r²SCAN predicts that orthorhombic In1 La1 Ni1 Rh1 (Pmma) has a unit cell volume (8 atoms) of 163.1 Å³.
r²SCAN predicts that BaAu2SnS4 (I222) has a unit cell volume (16 atoms) of 428.7 Å³.
vdW-DF-cx gives trigonal Be2 H3 I2 Li1 (P321) a unit cell volume of 138.3 Å³ and a number of formula units Z of 1.
r²SCAN predicts that monoclinic Ag1 Bi1 O5 Se1 (C2/c) has a unit cell volume (32 atoms) of 532.5 Å³.
r²SCAN+rVV10 predicts that scheelite-type calcium molybdate (I41/a) has a unit cell volume of 306.0 Å³ and a number of formula units Z of 4.
r²SCAN predicts that monoclinic C5 Gd1 Ta4 (C2/m) has a unit cell volume of 239.0 Å³ and a number of atoms in the cell of 20.
r²SCAN predicts that monoclinic Cu5 In1 O4 (C2/c) has a unit cell volume (Z = 4) of 493.2 Å³ and a volume per atom of 12.33 Å³.
HSE predicts that rhombohedral ordered LuTe0.5S0.5 (R-3m) has a unit cell volume (hexagonal axes) of 279.3 Å³, a number of atoms in the cell of 12 and a volume per atom of 23.27 Å³.
HSEsol predicts that Ba2ThSnO6 (R-3) has a unit cell volume (hexagonal axes) of 471.6 Å³ and a number of formula units Z of 3.
PET-OMat-S (machine-learned potential) gives trigonal As2 In3 N1 (P3m1) a unit cell volume (Z = 1) of 148.8 Å³.
HSE gives monoclinic Ge1 Hf3 Si5 (C2) a unit cell volume (18 atoms) of 293.4 Å³.
r²SCAN gives orthorhombic Ca2 Ni1 P2 Pt1 (Pmc21) a unit cell volume (Z = 2) of 224.2 Å³.
r²SCAN predicts that monoclinic C2 Nb2 V1 (C2/m) has a unit cell volume of 244.2 Å³ and a number of atoms in the cell of 20.
r²SCAN predicts that Ag3RuCl2F6 (C2/m) has a unit cell volume (Z = 2) of 412.3 Å³.
r²SCAN gives tetragonal La4 Pb1 Rh4 Si3 (I4mm) a unit cell volume of 541.6 Å³ and a number of atoms in the cell of 24.
MACE-MPA-0+D3(BJ) (machine-learned potential) predicts that rhombohedral As1 O12 Sb3 Sc4 (R3m) has a unit cell volume (hexagonal axes) of 893.1 Å³, a number of atoms in the cell of 60 and a volume per atom of 14.88 Å³.